Formula & Symmetry & Method & EPC constant λ at a p-type doping level of 0.05 holes/atom (r2SCAN) & ω$_{log}$ (r2SCAN, 0.05 holes/atom) [meV] & Anisotropic T$_c$ at a doping of 0.05 holes per atom (r2SCAN) [K] & Superconducting critical temperature T$_c$ at a hole concentration of 0.05 per atom in r2SCAN [K] \\
\hline
trigonal Mg$_2$Al$_2$Se$_5$ & P$\bar{3}$m1 & DFT-r2SCAN & 0.35 & 12.3 & 0.2 & 0.2 \\
CuGa3As2Se2 & P-4m2 & DFT-r2SCAN & 0.142 & 11.2 & 0.0 & 0.0 \\